Calculated properties

compound  method  mean electron effective mass [electron masses]
monoclinic lutetium oxide  r²SCAN, without spin-orbit coupling, over all directions  0.99